DFT results

When Ag2GeTe3 (Cmc21) is calculated with r2SCAN and r2SCAN+rVV10, the εs is 16.